DFT (r2SCAN) predicts that K2AuOH (#11) has a quadrupole coupling size (H) of 0.300 MHz and a highest NQR line (H) of 0.225 MHz. DFT (r2SCAN) predicts that ScHfGe2 (#38) has a quadrupole coupling size (Hf) of 118 MHz and a highest NQR line (Hf) of 24.7 MHz. DFT (r2SCAN) gives LaNi2In (#51) a quadrupole coupling size (In) of 116 MHz and a highest NQR line (In) of 19.4 MHz. r²SCAN+rVV10 predicts that BaCaMnS3 (#63) has a quadrupole coupling size (Ca) of 0.546 MHz, a highest NQR line (Ca) of 0.117 MHz, a field gradient Vzz (Mn) of -2.94 ×10²¹ V/m², a field gradient's asymmetry (Mn) of 0.29, a quadrupole coupling size (Mn) of 23.5 MHz and a highest NQR line (Mn) of 6.93 MHz. DFT (r2SCAN) predicts that Ca2La3Sb3O14 (#166) has a quadrupole coupling size (Sb) of 196 MHz and a highest NQR line (Sb) of 58.7 MHz. DFT (r2SCAN) predicts that TaV2W2 (R-3m) has a quadrupole coupling size (V) of 0.519 MHz, a highest NQR line (V) of 0.111 MHz, a field gradient Vzz (W) of -5.87 ×10²¹ V/m² and a field gradient's asymmetry (W) of 0.00. DFT (r2SCAN) gives CaLa2RuC4 (#12) a quadrupole coupling size (La) of 61.3 MHz, a highest NQR line (La) of 13.1 MHz, a field gradient Vzz (Ru) of -23.6 ×10²¹ V/m², a field gradient's asymmetry (Ru) of 0.16, a quadrupole coupling size (Ru) of 262 MHz and a highest NQR line (Ru) of 78.3 MHz. DFT (r2SCAN) predicts that Ni2AuGa2 (#127) has a quadrupole coupling size (Ga) of 29.0 MHz and a highest NQR line (Ga) of 16.4 MHz.